First-principles data

BiNa2H (space group I4mm, no. 107); PET-OMAD-S (machine-learned potential); unit cell volume: 214.4 Å³; number of formula units Z: 2
Ni31Si12 (space group P321); AM05; conventional cell volume: 455.4 Å³; number of formula units Z: 1
CrMoV2 (space group R-3m, no. 166); DFT-r2SCAN; unit cell volume (hexagonal axes, 12 atoms): 162.7 Å³
CH2As4 (space group Pm, no. 6); HSE06+D3(BJ); unit cell volume (7 atoms): 113.1 Å³; volume per atom: 16.15 Å³
tetragonal FeZr2; MACE-MPA-0 (machine-learned potential); unit-cell volume (12 atoms): 222.6 Å³; volume per atom: 18.55 Å³
Sb4SeSTe4 (space group Pm, no. 6); PET-OMAD-S+D3(BJ) (machine-learned potential); cell volume (10 atoms): 276.0 Å³
t-zirconia; MACE-MPA-0 (machine-learned potential); unit-cell volume: 70.57 Å³; number of atoms in the cell: 6
SnTiS4 (space group Imma, no. 74); PBE+rVV10L; unit cell volume: 522.7 Å³; number of atoms in the cell: 24
RhFeLaSi2 (space group F222, no. 22); GAM; unit-cell volume (Z = 4): 322.8 Å³
hexagonal manganese arsenide; DFT-r2SCAN; unit-cell volume: 69.36 Å³; number of atoms in the cell: 4
WNaCsBr6 (space group P-31c, no. 163); r2SCAN+U+rVV10; cell volume V: 693.0 Å³; number of atoms in the cell: 18
Cu2BeGeTe4 (space group I-42m, no. 121); DFT-PBEsol; unit-cell volume (16 atoms): 401.5 Å³